Calculated properties

In4AsPSb2 (Pm)
functional: PET-OMAD-S (machine-learned potential)
volume of the unit cell: 244.4 Å³
number of atoms in the cell: 8

K4HgAs2 (R-3m)
functional: HSE06+D3
volume of the unit cell (hexagonal axes): 748.6 Å³
number of formula units Z: 3

ZnRuCoY2 (Imm2)
functional: r2SCAN
unit cell volume (Z = 2): 193.3 Å³
volume per atom: 19.33 Å³

TiLaNO2 (Pmma)
functional: r2SCAN
unit cell volume (10 atoms): 123.1 Å³

PtTi3N (Cmcm)
functional: r2SCAN
unit-cell volume (Z = 4): 273.4 Å³

Au2HfO5 (P21/c)
functional: r2SCAN
unit-cell volume: 816.6 Å³
number of formula units Z: 8

BeMg3C2 (Pn-3m)
functional: HSE06
unit cell volume: 140.3 Å³
number of atoms in the cell: 12
volume per atom: 11.69 Å³

In2Ag2SeTe3 (P1)
functional: PBEsol
conventional cell volume (8 atoms): 252.1 Å³

KS4 (C2)
functional: r2SCAN+rVV10
cell volume V (20 atoms): 550.4 Å³

CrLiKO4 (I-4)
functional: PBEsol
unit cell volume (14 atoms): 243.8 Å³
volume per atom: 17.42 Å³

TaLiO3 (Amm2)
functional: LDA
cell volume: 119.3 Å³
number of formula units Z: 2
volume per atom: 11.93 Å³

AsAt3 (R-3)
functional: rVV10
volume of the unit cell (hexagonal axes, 24 atoms): 971.2 Å³

NiCoCr2 (Pmmm)
functional: r2SCAN
unit-cell volume (4 atoms): 46.96 Å³

Al7Ni (C2/m)
functional: PET-OMat-S (machine-learned potential)
unit-cell volume: 243.9 Å³
number of formula units Z: 2

Ni7Zr2 (C2/m)
functional: r2SCAN
cell volume: 227.3 Å³
number of atoms in the cell: 18

AlPt2MgCa (I-4m2)
functional: optPBE-vdW
volume of the conventional unit cell (10 atoms): 199.6 Å³
volume per atom: 19.96 Å³